Computed values

| compound | symmetry | theory | result |
|---|---|---|---|
| C22H20N2O18U2 | P-1, triclinic | r2SCAN+rVV10 | Vzz at the N nucleus 1.58 ×10²¹ V/m²; asymmetry parameter of the electric field gradient at N 0.45; absolute value of the nuclear quadrupole coupling constant of nitrogen 0.780 MHz; highest N NQR frequency 0.673 MHz; Vzz at the U nucleus 98.8 ×10²¹ V/m²; asymmetry parameter of the electric field gradient at U 0.31 |
| Ca6RhAg2 | P-62m | r²SCAN | Vzz at the Rh nucleus 5.70 ×10²¹ V/m²; asymmetry parameter of the electric field gradient at Rh 0.00; Vzz at the Ag nucleus 0.60 ×10²¹ V/m²; asymmetry parameter of the electric field gradient at Ag 0.00 |
| TaRhGa2 | P4/mmm, tetragonal | r²SCAN | Vzz at the Ga nucleus -3.98 ×10²¹ V/m²; asymmetry parameter of the electric field gradient at Ga 0.00; absolute value of the nuclear quadrupole coupling constant of gallium 16.5 MHz; highest Ga NQR frequency 8.23 MHz |
| SrSn2Te3 | Pmc21 | r2SCAN+rVV10 | Vzz at the Sr nucleus 3.31 ×10²¹ V/m²; asymmetry parameter of the electric field gradient at Sr 0.46; absolute value of the nuclear quadrupole coupling constant of strontium 24.4 MHz; highest Sr NQR frequency 4.00 MHz |
| YbOBr | P4/nmm | r2SCAN+rVV10 | Vzz at the O nucleus -0.124 ×10²¹ V/m²; asymmetry parameter of the electric field gradient at O 0.00; absolute value of the nuclear quadrupole coupling constant of oxygen 0.077 MHz; highest O NQR frequency 0.023 MHz; Vzz at the Br nucleus -8.17 ×10²¹ V/m²; asymmetry parameter of the electric field gradient at Br 0.00 |
| V2CSb | P63/mmc, hexagonal | r²SCAN | Vzz at the Sb nucleus -26.1 ×10²¹ V/m²; asymmetry parameter of the electric field gradient at Sb 0.00; absolute value of the nuclear quadrupole coupling constant of antimony 343 MHz; highest Sb NQR frequency 103 MHz |
| ZrNiBC | P4/nmm, tetragonal | r²SCAN | Vzz at the Zr nucleus -0.89 ×10²¹ V/m²; asymmetry parameter of the electric field gradient at Zr 0.00; absolute value of the nuclear quadrupole coupling constant of zirconium 3.80 MHz; highest Zr NQR frequency 1.14 MHz; Vzz at the Ni nucleus 2.86 ×10²¹ V/m²; asymmetry parameter of the electric field gradient at Ni 0.00 |
| CaLa3Se4 | Pm-3m, cubic | r2SCAN+rVV10 | Vzz at the Ca nucleus 0.00 ×10²¹ V/m²; Vzz at the La nucleus -1.18 ×10²¹ V/m²; asymmetry parameter of the electric field gradient at La 0.00; absolute value of the nuclear quadrupole coupling constant of lanthanum 5.90 MHz; highest La NQR frequency 1.26 MHz |